Calculated properties

- monoclinic KSbO2 [C2/c, monoclinic]: DFT (r2SCAN) conventional cell volume 301.5 Å³, number of atoms in the cell 16